Calculated properties

At the DFT-r2SCAN level, CmHO [No. 216] shows a net moment of 0.00 μB per formula unit.
According to r2SCAN+rVV10, Cm2TeI2 [R-3m] has a net moment of 0.00 μB per formula unit.
At the DFT-r2SCAN level, CmNbO4 [No. 13] shows a net moment of 0.00 μB per formula unit.